First-principles data

(NF₃)(BrF₅) (Cm) / BSE on r2SCAN / linear dichroism of the N K edge 19.167 Mb / depth of the N K edge's first peak under the conduction band by the Bethe-Salpeter equation 5.4 eV
(HF)₃(NF₃) (P1) / BSE on r2SCAN / linear dichroism of the N K edge 18.221 Mb / depth of the N K edge's first peak under the conduction band by the Bethe-Salpeter equation 9.5 eV